Calculated properties

* CdO(100) [Fm-3m] on an InSe(0001) [P-6m2] substrate: r2SCAN+rVV10 with HSE06 band edges VBM of CdO relative to InSe 0.23 eV, CBM of CdO relative to InSe 0.01 eV
* AgZn2AlTe4 in I-42m, electrons: r2SCAN+SOC peak thermoelectric power factor per relaxation time at room temperature for a thermopower magnitude of 100 μV/K or more 1.4 ×10¹⁰ W/(m K² s), peak thermoelectric power factor per relaxation time at 600 K for a thermopower magnitude of 100 μV/K or more 12 ×10¹⁰ W/(m K² s), peak thermoelectric power factor per relaxation time at 900 K for a thermopower magnitude of 100 μV/K or more 31 ×10¹⁰ W/(m K² s)